Task: estimate the r²SCAN result for tetragonal zirconium copper silicide Zr3Cu4Si6 (space group I4/mmm, No. 139).
Answer: rms displacement at 298 K (Zr, c) 0.061 Å, rms displacement at 298 K (Zr, perpendicular to c) 0.059 Å, rms displacement at 298 K (Cu, c) 0.078 Å, rms displacement at 298 K (Cu, perpendicular to c) 0.073 Å, rms displacement at 298 K (Si, c) 0.075 Å and rms displacement at 298 K (Si, perpendicular to c) 0.070 Å

Q: What does r²SCAN give for conichalcite (CaCu(AsO4)(OH))?
A: The rms displacement at 298 K (Ca, a) is 0.090 Å, the rms displacement at 298 K (Ca, b) is 0.088 Å, the rms displacement at 298 K (Ca, c) is 0.083 Å, the rms displacement at 298 K (Cu, a) is 0.069 Å, the rms displacement at 298 K (Cu, b) is 0.082 Å and the rms displacement at 298 K (Cu, c) is 0.099 Å.

Q: What does r²SCAN give for tetragonal yttrium rhodium platinum boride YRh2PtB (space group P4/mmm, No. 123)?
A: The rms displacement at 298 K (B, c) is 0.072 Å and the rms displacement at 298 K (B, perpendicular to c) is 0.081 Å.

Q: What does r²SCAN give for monoclinic CdGeAsP (space group Cc, No. 9)?
A: The rms displacement at 298 K (Cd, a) is 0.119 Å, the rms displacement at 298 K (Cd, b) is 0.118 Å, the rms displacement at 298 K (Cd, c) is 0.125 Å, the rms displacement at 298 K (Ge, a) is 0.093 Å, the rms displacement at 298 K (Ge, b) is 0.092 Å and the rms displacement at 298 K (Ge, c) is 0.090 Å.

Task: estimate the r²SCAN+U result for MgFe(SeO4)2 (space group I-4m2).
Answer: rms displacement at 298 K (O, c) 0.110 Å and rms displacement at 298 K (O, perpendicular to c) 0.125 Å

Q: What does r²SCAN give for tetragonal gadolinium cobalt silicide GdCoSi (space group P4/nmm, No. 129)?
A: The rms displacement at 298 K (Gd, c) is 0.079 Å, the rms displacement at 298 K (Gd, perpendicular to c) is 0.072 Å, the rms displacement at 298 K (Co, c) is 0.076 Å, the rms displacement at 298 K (Co, perpendicular to c) is 0.062 Å, the rms displacement at 298 K (Si, c) is 0.087 Å and the rms displacement at 298 K (Si, perpendicular to c) is 0.068 Å.

Task: estimate the r²SCAN+U result for tetragonal calcium zinc nickel fluoride CaZnNiF6 (space group P42nm, No. 102).
Answer: rms displacement at 298 K (Ca, c) 0.085 Å, rms displacement at 298 K (Ca, perpendicular to c) 0.102 Å, rms displacement at 298 K (Zn, c) 0.079 Å, rms displacement at 298 K (Zn, perpendicular to c) 0.092 Å, rms displacement at 298 K (Ni, c) 0.076 Å and rms displacement at 298 K (Ni, perpendicular to c) 0.084 Å

Task: estimate the r²SCAN result for monoclinic Ti4Ge3Si (space group P21/m, No. 11).
Answer: rms displacement at 298 K (Si, a) 0.069 Å, rms displacement at 298 K (Si, b) 0.064 Å and rms displacement at 298 K (Si, c) 0.072 Å

Q: What does r²SCAN+U give for BaFeTeO6 (space group P312) (remark: Force constants that were fitted to randomly displaced supercells do give a clearly imaginary mode, which these waves may have missed)?
A: The rms displacement at 298 K (O, c) is 0.107 Å and the rms displacement at 298 K (O, perpendicular to c) is 0.097 Å.

Q: What does r²SCAN give for monoclinic AgVOF4 (space group P21/c, No. 14)?
A: The rms displacement at 298 K (Ag, a) is 0.163 Å, the rms displacement at 298 K (Ag, b) is 0.171 Å, the rms displacement at 298 K (Ag, c) is 0.183 Å, the rms displacement at 298 K (V, a) is 0.137 Å, the rms displacement at 298 K (V, b) is 0.140 Å and the rms displacement at 298 K (V, c) is 0.138 Å.

Q: What does r²SCAN give for monoclinic strontium calcium copper oxide Sr3CaCu2O6 (space group Cm, No. 8)?
A: The rms displacement at 298 K (Cu, a) is 0.064 Å, the rms displacement at 298 K (Cu, b) is 0.061 Å, the rms displacement at 298 K (Cu, c) is 0.082 Å, the rms displacement at 298 K (O, a) is 0.076 Å, the rms displacement at 298 K (O, b) is 0.079 Å and the rms displacement at 298 K (O, c) is 0.097 Å.

Q: What does r²SCAN give for BaTa2O6 (space group Pbam)?
A: The rms displacement at 298 K (O, a) is 0.086 Å, the rms displacement at 298 K (O, b) is 0.093 Å and the rms displacement at 298 K (O, c) is 0.088 Å.

Task: estimate the r²SCAN+rVV10 result for δ-Sb2Te.
Answer: rms displacement at 298 K (Sb, c) 0.138 Å, rms displacement at 298 K (Sb, perpendicular to c) 0.106 Å, rms displacement at 298 K (Te, c) 0.117 Å and rms displacement at 298 K (Te, perpendicular to c) 0.099 Å

Q: What does r²SCAN+rVV10 give for trigonal magnesium manganese antimonide Mg5MnSb4 (space group P3m1, No. 156)?
A: The rms displacement at 298 K (Mg, c) is 0.134 Å, the rms displacement at 298 K (Mg, perpendicular to c) is 0.145 Å, the rms displacement at 298 K (Mn, c) is 0.127 Å, the rms displacement at 298 K (Mn, perpendicular to c) is 0.134 Å, the rms displacement at 298 K (Sb, c) is 0.109 Å and the rms displacement at 298 K (Sb, perpendicular to c) is 0.127 Å.

Q: What does r²SCAN+rVV10 give for triclinic ZnAl2Te2Se2 (space group P1, No. 1)?
A: The rms displacement at 298 K (Zn, a) is 0.118 Å, the rms displacement at 298 K (Zn, b) is 0.116 Å, the rms displacement at 298 K (Zn, c) is 0.117 Å, the rms displacement at 298 K (Al, a) is 0.107 Å, the rms displacement at 298 K (Al, b) is 0.106 Å and the rms displacement at 298 K (Al, c) is 0.102 Å.

Task: estimate the r²SCAN result for orthorhombic calcium copper oxide CaCu2O4 (space group Pmna, No. 53).
Answer: rms displacement at 298 K (Ca, a) 0.076 Å, rms displacement at 298 K (Ca, b) 0.088 Å, rms displacement at 298 K (Ca, c) 0.089 Å, rms displacement at 298 K (Cu, a) 0.063 Å, rms displacement at 298 K (Cu, b) 0.090 Å and rms displacement at 298 K (Cu, c) 0.076 Å

Q: What does r²SCAN+U give for triclinic BaLaMnNbO6 (space group P1, No. 1)?
A: The rms displacement at 298 K (O, a) is 0.094 Å, the rms displacement at 298 K (O, b) is 0.096 Å and the rms displacement at 298 K (O, c) is 0.096 Å.

Q: What does r²SCAN give for tetragonal barium strontium titanium nitride BaSrTi2N4 (space group P4mm, No. 99)?
A: The rms displacement at 298 K (Ba, c) is 0.081 Å, the rms displacement at 298 K (Ba, perpendicular to c) is 0.080 Å, the rms displacement at 298 K (Sr, c) is 0.094 Å, the rms displacement at 298 K (Sr, perpendicular to c) is 0.090 Å, the rms displacement at 298 K (Ti, c) is 0.063 Å and the rms displacement at 298 K (Ti, perpendicular to c) is 0.061 Å.

Task: estimate the r²SCAN+U result for monoclinic indium chromium fluoride InCrF4 (space group C2/c, No. 15).
Answer: rms displacement at 298 K (In, a) 0.160 Å, rms displacement at 298 K (In, b) 0.136 Å, rms displacement at 298 K (In, c) 0.198 Å, rms displacement at 298 K (Cr, a) 0.096 Å, rms displacement at 298 K (Cr, b) 0.071 Å and rms displacement at 298 K (Cr, c) 0.074 Å

Task: estimate the r²SCAN result for orthorhombic BiIn2SbO8 (space group Cmmm, No. 65).
Answer: rms displacement at 298 K (Sb, a) 0.054 Å, rms displacement at 298 K (Sb, b) 0.065 Å, rms displacement at 298 K (Sb, c) 0.050 Å, rms displacement at 298 K (O, a) 0.085 Å, rms displacement at 298 K (O, b) 0.098 Å and rms displacement at 298 K (O, c) 0.068 Å

Q: What does r²SCAN give for Ba2CuO2Se (space group P4/mmm)?
A: The rms displacement at 298 K (Ba, c) is 0.086 Å, the rms displacement at 298 K (Ba, perpendicular to c) is 0.086 Å, the rms displacement at 298 K (Cu, c) is 0.093 Å, the rms displacement at 298 K (Cu, perpendicular to c) is 0.071 Å, the rms displacement at 298 K (O, c) is 0.106 Å and the rms displacement at 298 K (O, perpendicular to c) is 0.085 Å.

Q: What does r²SCAN+U give for rhombohedral cobalt tin fluoride CoSnF6 (space group R-3, No. 148)?
A: The rms displacement at 298 K (Co, c) is 0.091 Å, the rms displacement at 298 K (Co, perpendicular to c) is 0.092 Å, the rms displacement at 298 K (Sn, c) is 0.082 Å, the rms displacement at 298 K (Sn, perpendicular to c) is 0.088 Å, the rms displacement at 298 K (F, c) is 0.124 Å and the rms displacement at 298 K (F, perpendicular to c) is 0.120 Å.

Task: estimate the r²SCAN+U result for triclinic Ni3(AsO4)2 (space group P-1, No. 2).
Answer: rms displacement at 298 K (O, a) 0.077 Å, rms displacement at 298 K (O, b) 0.077 Å and rms displacement at 298 K (O, c) 0.084 Å

Q: What does r²SCAN+rVV10 give for Ga2Te3 (space group I41md)?
A: The rms displacement at 298 K (Ga, c) is 0.139 Å, the rms displacement at 298 K (Ga, perpendicular to c) is 0.135 Å, the rms displacement at 298 K (Te, c) is 0.140 Å and the rms displacement at 298 K (Te, perpendicular to c) is 0.162 Å.